Calculated properties

Th2Ag2TlPb [P3m1] was studied in PBEsol with the coupling to phonons, where its Sommerfeld coefficient equals 11.30 mJ/(mol K²).
Within PBEsol with the coupling to phonons, CaTi4N5 [R-3m] is found to have a Sommerfeld coefficient of 12.81 mJ/(mol K²).
Nb3Re3Si2B [P-62m] was studied in PBEsol with the coupling to phonons, where its Sommerfeld coefficient equals 22.51 mJ/(mol K²).
Sc2Ti2NbC2N3 [R-3m] was studied in PBEsol with the coupling to phonons, where its Sommerfeld coefficient equals 8.88 mJ/(mol K²).
Zr4IrCu [I422] was studied in PBEsol with the coupling to phonons, where its Sommerfeld coefficient equals 31.73 mJ/(mol K²).
PdBiSb [P2_13] was studied in PBEsol with the coupling to phonons, where its Sommerfeld coefficient equals 3.35 mJ/(mol K²).
Within PBEsol with the coupling to phonons, SrLaTl2 [Fm-3m] is found to have a Sommerfeld coefficient of 14.27 mJ/(mol K²).
Within PBEsol with the coupling to phonons, NaCu2S2 [P-3m1] is found to have a Sommerfeld coefficient of 9.34 mJ/(mol K²).
Tc2Al [I4/mmm] was studied in PBEsol with the coupling to phonons, where its Sommerfeld coefficient equals 5.59 mJ/(mol K²).
ThRhH6 [F-43m] was studied in PBEsol with the coupling to phonons, where its Sommerfeld coefficient equals 4.45 mJ/(mol K²).
Within PBEsol with the coupling to phonons, YZr2 [P6/mmm] is found to have a Sommerfeld coefficient of 12.28 mJ/(mol K²).
AcAlSi [P-6m2] was studied in PBEsol with the coupling to phonons, where its Sommerfeld coefficient equals 1.66 mJ/(mol K²).
Within PBEsol with the coupling to phonons, NbGeSb [P4/nmm] is found to have a Sommerfeld coefficient of 1.86 mJ/(mol K²).
Within PBEsol with the coupling to phonons, KRu2As2 [I4/mmm] is found to have a Sommerfeld coefficient of 7.29 mJ/(mol K²).
Within PBEsol with the coupling to phonons, RaAg2 [I4_1/amd] is found to have a Sommerfeld coefficient of 4.28 mJ/(mol K²).
LiSrCu2P2 [P-3m1] was studied in PBEsol with the coupling to phonons, where its Sommerfeld coefficient equals 7.05 mJ/(mol K²).
Within PBEsol with the coupling to phonons, Ti3C2As [P6_3/mmc] is found to have a Sommerfeld coefficient of 14.49 mJ/(mol K²).
Within PBEsol with the coupling to phonons, LiRh6SiP3 [P-6m2] is found to have a Sommerfeld coefficient of 14.37 mJ/(mol K²).
Zr6IrPb2 [P-62m] was studied in PBEsol with the coupling to phonons, where its Sommerfeld coefficient equals 40.59 mJ/(mol K²).
Zr2TiMoGe2 [Immm] was studied in PBEsol with the coupling to phonons, where its Sommerfeld coefficient equals 8.77 mJ/(mol K²).
AgO [P4_2/mmc] was studied in PBEsol with the coupling to phonons, where its Sommerfeld coefficient equals 3.69 mJ/(mol K²).
AuTe2Br [Cmcm] was studied in PBEsol with the coupling to phonons, where its Sommerfeld coefficient equals 0.84 mJ/(mol K²).
Within PBEsol with the coupling to phonons, ZrBeB [P6_3/mmc] is found to have a Sommerfeld coefficient of 3.87 mJ/(mol K²).